- SnTi2N, slab model of the (11-20) surface, ca. 8 Å thick, in the ordered crystal's own setting: r²SCAN work function 3.65 eV
- SnInAu4Sb2(100) surface in I4/mmm, 11.3 Å thick film: PBEsol work function 4.51 eV
- Ag5Pd(151) surface in Cmmm: r²SCAN work function 4.32 eV
- SnTi2(001) surface in Cmcm, 8.9 Å thick film: r2SCAN+D3(BJ) work function 4.23 eV
- Zn2SnSiAs4 in I-4, (101) surface, ending in Zn over As: r²SCAN work function 4.95 eV
- LaRuIrP2 in P4/nmm, (100) surface, 4.2 Å film: r2SCAN+SOC work function 3.64 eV
- Fe4LaLi2As4(001) surface in I4/mmm: r²SCAN work function 2.86 eV
- Ca3Ni4Si4 in I-43m, (211) surface, ending in CaNiSi over 2 Ni: r²SCAN work function 3.01 eV
- ScNb2Si2 in P4/mbm, (211) surface: r²SCAN work function 3.78 eV
- Sc6O5(010) surface in C2/m, 9.4 Å thick film: r²SCAN work function 2.89 eV
- FeHo3B7(001) surface in Cmcm, outermost layer Ho, subsurface B: r²SCAN work function 2.93 eV
- RhLa2N3(101) surface in Immm, outermost layer La, subsurface N: r²SCAN work function 2.10 eV
- Nb4Ti4Ba6O19(100) surface in Fmm2: r²SCAN work function 0.85 eV
- Sc6In2O in Fm-3m, (110) surface: r²SCAN work function 3.43 eV
- Zr3O in R32, (0001) surface, ending in 3 Zr over O: r²SCAN work function 4.29 eV
- Ta3B2 in P4/mbm, (101) surface, 7.2 Å film: PBEsol work function 3.94 eV
- Hf4C3N(110) surface in P4/mmm, 4.6 Å thick film: SOGGA (remark: doubtful) work function 2.84 eV
- In2ZnSc, slab model of the (001) surface, ~7 Å slab cut parallel to {0001} of the hexagonal parent structure, with Ga occupying the outermost In sites: optB88-vdW work function 4.02 eV
- AuV(010) surface in P2_1/m, 8.2 Å thick film: HSEsol+SOC work function 4.27 eV
- HgReTi2(331) surface in Fm-3m: r2SCAN+rVV10 work function 4.27 eV
- Sc2Pt4GaAl in P-3m1, (10-10) surface, ending in ScPt2 over ScPt2: r²SCAN work function 4.06 eV
- SnPd5Si(100) surface in P4/mmm, outermost layer Pd3Si, subsurface Pd2Sn: r²SCAN work function 4.87 eV
- GaV4GeC2(11-20) surface in P-6m2, 7.3 Å thick film: HSE12 work function 3.91 eV
- VHfGe(110) surface in I4/mmm: r²SCAN work function 4.08 eV
- Pd5As(001) surface in C2/m, outermost layer Pd, subsurface As: r²SCAN work function 4.56 eV
- RhY6Se5(131) surface in C2/m: r²SCAN work function 2.89 eV
- LaZrNbN3 in P21/m, (100) surface, 11.2 Å film: HSE06 work function 3.04 eV
- Fe4CoGe in P4/mmm, (001) surface: r²SCAN work function 4.91 eV
- BeTa2(301) surface in I4/mcm: r²SCAN work function 4.00 eV
- Rh2PrGe2(001) surface in I4/mmm: r²SCAN work function 2.27 eV
- PbO2 in Pnma, (100) surface, ending in O over O and Pb: r²SCAN work function 7.15 eV
- Sn4Ag2Au(001) surface in C2/m, 11.0 Å thick film: PBEsol work function 4.16 eV